Computed values

Hf5Al2C3 in R-3m was studied in the Boltzmann equation for a metal (on r²SCAN's electron-phonon coupling, with PBEsol's spin-orbit correction), where its electron λ_mfp (300 K, r2SCAN, any SOC correction applied) equals 10.6 nm, its intrinsic (phonon-limited) resistivity ρ at 300 K equals 20.17 μΩ·cm, its electrical resistivity of a square nanowire 8 nm wide at 300 K (r2SCAN, with any SOC correction) equals 24.7 μΩ·cm, its Drude relaxation time at 300 K (r2SCAN, with any spin-orbit correction) equals 17.2 fs, its ρ_max/ρ_min over directions (r2SCAN, SOC-corrected where applicable) equals 6.73 and its lowest principal value of ρ_e-ph at 300 K from r2SCAN with any correction for spin-orbit interaction equals 14.45 μΩ·cm.